DFT results

r2SCAN meta-GGA run on Ca-Co-Ga compound CaCoGa₃ (space group C2/m) finished: ΔH_f = -0.36 eV/atom
r2SCAN meta-GGA run on Co-Ni-In compound CoNi₂In₃ (space group P-3m1) (remark: doubtful) finished: ΔH_f = -0.03 eV/atom
DFT (PBEsol) run on Co-Pt-Cu compound Co₂Pt₂Cu₃ (space group R3m) finished: ΔH_f = 0.05 eV/atom
r2SCAN meta-GGA run on Zr-Ir-Au-Al compound Zr₃Ir₂AuAl₃ (space group P-62m) finished: ΔH_f = -0.89 eV/atom